{"compound": "K2LiOCl", "space_group": "P4/mmm", "method": "r2SCAN", "density [g/cm³]": 2.143, "mean distance to the nearest neighbour [Å]": 2.458, "lattice constant a [Å]": 5.372, "lattice constant c [Å]": 3.667, "mean distance from the K site to its 2 nearest neighbours [Å]": 2.686}
{"compound": "magnesium indium oxide (MgIn10O16)", "space_group": "No. 160", "method": "r2SCAN", "density [g/cm³]": 6.44, "energy above competing phases [meV/atom]": 102, "cohesive energy [eV/atom]": 4.47}
{"compound": "Na2CaMg(PO4)2", "space_group": "No. 14", "method": "r2SCAN", "energy above hull [meV/atom]": 0.0, "cohesive energy [eV/atom]": 5.32, "density [g/cm³]": 3.16, "lab value": "density = 3.127 g/cm³ (brianite, calculated from X-ray cell)"}
{"compound": "strontium zinc phosphide (SrZn2P2)", "space_group": "No. 164", "method": "r2SCAN + spin-orbit coupling", "remark": "The undoped crystal's own electrons and holes change the coefficient by 10 μV/K or more up to 10¹⁸ per cm³ at 900 K, and the second set's often at heavier doping and lower temperature too. Those values hang on the gap, and on giving electrons and holes the same relaxation time. r2SCAN usually makes a gap too narrow. HSE06 gives these bands a gap of 1.45 eV", "undoped conductivity over relaxation time (a, 600 K) [×10¹⁸ per Ω m s]": 0.00035, "undoped conductivity over relaxation time (a, 900 K) [×10¹⁸ per Ω m s]": 0.022, "undoped conductivity over relaxation time (c, 600 K) [×10¹⁸ per Ω m s]": 0.00010, "undoped conductivity over relaxation time (c, 900 K) [×10¹⁸ per Ω m s]": 0.0069}
{"compound": "magnesium cobalt bromide (MgCoBr4)", "space_group": "No. 12", "method": "r2SCAN+U+rVV10", "mean Bader basin volume (Mg) [Å³]": 5.8, "mean Bader basin volume (Co) [Å³]": 11.6, "mean Bader basin volume (Br) [Å³]": 34.1}
{"compound": "Ti0.75Zn0.25NiSb", "space_group": "F-43m", "system": "random alloy", "method": "r2SCAN", "mixing energy [meV/atom]": -39.6, "interaction parameter [eV per shared site]": -0.633, "density [g/cm³]": 7.50, "volume above Vegard's law [%]": -0.1}
{"compound": "La(CN2)Cl", "space_group": "No. 11", "system": "Cl(N) center, position 2e, fractional coordinates 0.12, 0.25, 0.88, with the crystal's decomposition phases as atomic reservoirs", "method": "r2SCAN with HSE06 band edges", "remark": "further charges may be stable", "formation energy with Fermi level in mid gap [eV]": 3.30}
{"compound": "Sc2Ni", "space_group": "Fd-3m", "method": "r2SCAN", "field gradient Vzz (Ni) [×10²¹ V/m²]": 0.87, "field gradient's asymmetry (Ni)": 0.00, "quadrupole coupling size (Ni) [MHz]": 3.40, "highest NQR line (Ni) [MHz]": 1.70}